First-principles data

r²SCAN gives YSc2Sn [P4/mmm] an energy above hull of 102 meV/atom, a cohesive energy of 4.33 eV/atom, a states at Fermi level of 0.64 per eV per atom, an unenhanced Sommerfeld coefficient of 6.04 mJ/(mol K²), a density of 4.93 g/cm³ and a formation energy with spin-orbit coupling of -0.469 eV/atom.

PBEsol+DMFT predicts that Ti2Cr2C3 [R-3m] (on the lattice of Ti2Mo2C3) has an electronic heat capacity coefficient γ of 44.765 mJ/(mol K²).

PBEsol+DMFT gives TiPdAu [I4mm] (-2% uniaxial strain along [110]) an electronic heat capacity coefficient γ of 4.077 mJ/(mol K²).

r²SCAN gives α-Li5GaO4 a vibrational entropy (50 K) of 4 J/(mol K), a vibrational entropy (100 K) of 21 J/(mol K), a vibrational entropy (200 K) of 80 J/(mol K), a vibrational entropy (298 K) of 142 J/(mol K), a vibrational entropy (600 K) of 287 J/(mol K) and a vibrational entropy (1000 K) of 407 J/(mol K).

r²SCAN gives Cu10Sn3 (Sn → Al substitution at 2 of 6 Sn sites) a volume change on forming from the elements of -6.41 %, a heat of formation of -0.0523 eV/atom and an energy above competing phases of 0.026 eV/atom.

PBEsol+DMFT gives V2ZnN [R-3m] (on the lattice of Ti2ZnN) an electronic heat capacity coefficient γ of 8.968 mJ/(mol K²).

r²SCAN gives CoNi7Cu4 [P-3m1] an energy above hull of 39 meV/atom, a cohesive energy of 4.37 eV/atom, a states at Fermi level of 0.97 per eV per atom, an unenhanced Sommerfeld coefficient of 27.6 mJ/(mol K²) and a density of 9.28 g/cm³.

PBEsol+DMFT predicts that IrCo2Ni(11-20) [P-6m2] (3.9 Å film) has an electronic heat capacity coefficient γ of 153.24 mJ/(mol K²).

r²SCAN predicts that the FeAl6 IMC has a volume change on forming from the elements of -4.32 %, a heat of formation of -86.8 kJ/mol, an energy above competing phases of -8.4 kJ/mol, a Young's modulus of 169 GPa, a bulk modulus of 118 GPa and a shear modulus of 67 GPa.

r²SCAN predicts that amorphous Ni0.5W0.24Ir0.14B0.12 alloy (remark: a learned potential made the glass) has a states at Fermi level of 0.75 per eV per atom and a bare Sommerfeld coefficient of 2.2 ×10⁻⁴ k_B/K per atom.

r²SCAN predicts that Sc3PS2 [Immm] has an energy above hull of 0.0 meV/atom, a cohesive energy of 5.59 eV/atom, a states at Fermi level of 0.42 per eV per atom, an unenhanced Sommerfeld coefficient of 5.94 mJ/(mol K²) and a density of 3.52 g/cm³.

GGA-PBEsol gives CoPt3Si8 [Pm-3m] a mean linear thermal expansion coefficient at 300 K of 7.950 10⁻⁶/K, a mean Grüneisen parameter at 300 K of 1.723, a heat capacity at constant pressure at 300 K of 265.7 J/(mol K) and an entropy at 298.15 K of 296.5 J/(mol K).